Simulation summary

| Compound | Space group | System | Theory | Surface ionization energy [eV] |
|---|---|---|---|---|
| orthorhombic lithium lanthanum copper oxide LiLa<sub>4</sub>CuO<sub>8</sub> | Cmmm | (110) face, terminated by half a plane of Li over La, from the bulk band edges | HSE06 | 4.34 |